Bi2SnSe4 (space group Cmcm)
functional: HSE06
calculated band gap: 1.0 eV